HSE06 hybrid DFT run on HfNF (space group R-3m, #166) finished: calculated E_g = 3.6 eV